First-principles data

Within PBE0, cadmium mercury zinc selenide (CdHgZn2Se4) (P-42m) is found to have a volume of the unit cell (8 atoms) of 207.8 Å³ and a volume per atom of 25.97 Å³. Within DFT (PBEsol), zirconium titanium silicide (ZrTiSi4) (P-1) is found to have a volume of the unit cell of 182.7 Å³, a number of atoms in the cell of 12 and a volume per atom of 15.23 Å³. Within PET-OMAD-S (machine-learned potential), scandium indium gallium nitride (Sc10InGaN12) (C2/m) is found to have a volume of the unit cell (Z = 2) of 534.3 Å³. NaAuIn2 (Cmcm) was studied in r2SCAN+rVV10, where its volume of the unit cell equals 363.0 Å³ and its number of formula units Z equals 4. Within DFT (PBE), GeSi (Imm2) is found to have a volume of the unit cell (12 atoms) of 263.3 Å³. Within r2SCAN meta-GGA, ZnCuAl intermetallic (Ama2) is found to have a volume of the unit cell (12 atoms) of 160.8 Å³ and a volume per atom of 13.40 Å³. Within r2SCAN meta-GGA, MnPd4 intermetallic (I4/m) is found to have a volume of the unit cell (10 atoms) of 149.0 Å³. IrRh2Al3 intermetallic (Cmmm) was studied in PET-OMat-S (machine-learned potential), where its volume of the unit cell equals 162.9 Å³, its number of formula units Z equals 2 and its volume per atom equals 13.58 Å³. lithium copper indium telluride (LiCuIn2Te4) (I-4) was studied in r2SCAN meta-GGA, where its volume of the unit cell equals 506.7 Å³, its number of atoms in the cell equals 16 and its volume per atom equals 31.67 Å³. Within DFT (PBEsol), Fe12SnPbBi2 intermetallic (P-6m2) is found to have a volume of the unit cell (16 atoms) of 229.0 Å³. Within DFT (PBEsol), Hg4Se3S (Amm2) is found to have a volume of the unit cell of 471.1 Å³, a number of formula units Z of 2 and a volume per atom of 29.44 Å³. B3Ba5FO9 (Pnma) was studied in DFT-LDA, where its volume of the unit cell (Z = 4) equals 1094 Å³.